AuCu4InSn2 (Pmm2) | DFT (LDA) (remark: doubtful: the cell and its end members may not have kept one structure) | excess enthalpy over a mechanical mixture of Pmm2 AuCu4Sn3 and Pmm2 AuCu4In3: 4.417 meV atom⁻¹